Computed values

Task: estimate the r2SCAN result for La2Cu3Zn6 [P-62m].
Answer: width of hyperbolic range 0.00 eV and mean interband ε2 from 800 to 2500 nm 55

Task: estimate the r2SCAN with spin–orbit coupling result for WMoS4 [P-3m1] (remark: The undoped crystal's own electrons and holes change the coefficient by 10 μV/K or more up to 10¹⁸ per cm³ at 900 K, and the second set's often at heavier doping and lower temperature too. Those values hang on the gap, and on giving electrons and holes the same relaxation time. r2SCAN usually makes a gap too narrow. HSE06 gives these bands a gap of 1.33 eV).
Answer: undoped conductivity over relaxation time (600 K) 0.00067 ×10¹⁸ per Ω m s and undoped conductivity over relaxation time (900 K) 0.025 ×10¹⁸ per Ω m s

Task: estimate the r2SCAN+U+rVV10 result for Cs2CrCl6 [P63mc].
Answer: field gradient Vzz (Cr) 8.78 ×10²¹ V/m², field gradient's asymmetry (Cr) 0.00, quadrupole coupling size (Cr) 31.8 MHz and highest NQR line (Cr) 15.9 MHz

Task: estimate the r2SCAN result for Y2In2GaN5 [R-3m] (biaxial ε_∥ = -0.75%, (10-10) plane).
Answer: volume 13 Å³/atom

Task: estimate the LDA result for Cd6S2Se3Te [Cm] (remark: without LO-TO splitting).
Answer: highest zone-center phonon 271 cm-1

Q: What does r2SCAN give for SrRh6GeSb3 [P-6m2]?
A: The elastic constant (C11) is 246 GPa, the elastic constant (C12) is 115 GPa, the elastic constant (C13) is 122 GPa, the elastic constant (C33) is 232 GPa and the elastic constant (C44) is 77.4 GPa.

Q: What does HSE06 give for a neutral missing S atom (VS) in Al2SSe2 [Imm2] (45-atom supercell)?
A: The calculated widest gap near the Fermi level is 3.272 eV and the calculated gap between filled and empty levels is 3.272 eV.

Task: estimate the r2SCAN+U result for Ca3CoScO6 [R-3c].
Answer: electron density of states mass 20 m_e, effective density of conduction states at 300 K 2.2e+21 per cm³, distance to the next conduction band 0.00 eV, hole mass 3.0 m_e, hole density of states mass 2.8 m_e and effective density of valence states at 300 K 1.2e+20 per cm³

Q: What does r2SCAN give for Mn3RuAl4 [Pmma]?
A: The largest atomic moment is 3.21 μB, the magnetisation is 0.00 T, the size of the spin polarisation at Fermi level is 0.00 % and the lead of parallel spins over the best other order is -23 meV per magnetic atom.

Q: What does r2SCAN+rVV10 give for a P3121 Te(10-10)/P-3m1 Ge2Sb2Te5(0001) stack?
A: The work of separation is 0.244 J/m², the shortest distance across is 3.42 Å and the interface dipole is -0.0234 eV.

Q: What does LDA give for Ca2WSeO8 [I-4]?
A: The formation energy is -2.5 eV/atom.

Task: estimate the Boltzmann equation in r2SCAN+U+rVV10, with Cu's mass set to 6.9 result for delafossite CuCoO2 [R-3m] (temperature: 300, mass of: Cu, mass: 6.9).
Answer: share of the lattice thermal conductivity that is tunnelling between modes at 300 K by the Boltzmann equation in r2SCAN+U, with one element's mass changed 0.00 %, share of the heat-carrying phonons' scattering that is by four-phonon collisions at 300 K by the Boltzmann equation in r2SCAN+U, with one element's mass changed 8.0 %, free path beyond which half of the heat is carried at 300 K by the Boltzmann equation in r2SCAN+U, with one element's mass changed 170.1 nm, lattice thermal conductivity along a at 300 K by the Boltzmann equation in r2SCAN+U, with one element's mass changed 137.39 W/(m K), lattice thermal conductivity along b at 300 K by the Boltzmann equation in r2SCAN+U, with one element's mass changed 137.39 W/(m K) and lattice thermal conductivity along c at 300 K by the Boltzmann equation in r2SCAN+U, with one element's mass changed 108.65 W/(m K)